Cu2CoBr4 [I-42m]
functional: HSE06 hybrid DFT
conventional cell volume (Z = 2): 372.7 Å³

CrAl3 [I4/mmm, #139]
functional: r2SCAN meta-GGA
remark: not the ground state
conventional cell volume: 235.4 Å³
number of atoms in the cell: 16